First-principles data

Within HSE06, tetragonal CdPt$_5$Pd$_2$ (I4/mmm) (applied [001]–[100] shear of +1.8%) is found to have a calculated bandgap of 0.00 eV.